First-principles data

With r2SCAN, we obtain for ScMg3Pt3 (Cmmm, No. 65) a nearest neighbours (Sc–Pt) of 2.71 Å and a nearest neighbours (Mg–Pt) of 2.73 Å.
With r2SCAN+U shifted to the HSE06 gap, we obtain for FrNiAlF6 (Imma, No. 74) a refractive index at long wavelengths of 1.51, an electronic permittivity of 2.27, a refractive index at 589 nm of 1.52, a birefringence at long wavelengths of 0.007, a birefringence at 589 nm of 0.008 and a Abbe number of 92.
Calculations on Sr4Fe3ReO12 (Im-3m, No. 229) with r2SCAN+U yield a mean Bader basin volume (Sr) of 15.9 Å³, a mean Bader basin volume (Fe) of 7.3 Å³, a mean Bader basin volume (Re) of 8.2 Å³ and a mean Bader basin volume (O) of 12.6 Å³.
With r2SCAN+U, we obtain for ScV2O6 (Cm, No. 8) a net magnetic moment of 0.00 μB/atom.